Computed values

Task: estimate the r²SCAN+rVV10 result for TaPt [P4/mmm] (element: Ta).
Answer: main component V$_{zz}$ of the tantalum EFG tensor 4.50 10²¹ V/m², EFG asymmetry parameter η at Ta 0.00, ¹⁸¹Ta quadrupolar coupling constant C$_Q$ 345.01 MHz and frequency of the uppermost line in the ¹⁸¹Ta NQR spectrum 73.93 MHz